Simulation summary

r²SCAN predicts that monoclinic Pb₄(BO₃)₂(SO₄) in No. 14 has a cell parameter a of 6.981 Å, a unit cell dimension b of 15.923 Å, a c lattice constant of 9.578 Å and a ∠(a, c) of 109.67 degrees.
r²SCAN+rVV10 shifted to the HSE06 gap gives ZnInAlTe2Se2 in P1 a static refractive index n(0) of 2.70, an electronic dielectric constant of 7.31, a real part of the complex refractive index at 589 nm of 3.06, a static electronic birefringence of 0.063, a birefringence (λ = 589 nm) of 0.194 and an E_onset (direct absorption, α = 1/μm) of 2.25 eV.